HfCdF6 (space group P4/mmm, #123), P4/mmm configuration, 67% heteroatomic pairs by MS2 (remark: doubtful: it includes the strain energy of another functional's geometry) → energy difference ΔE with respect to the Fm-3m ordered configuration 55.93 meV per atom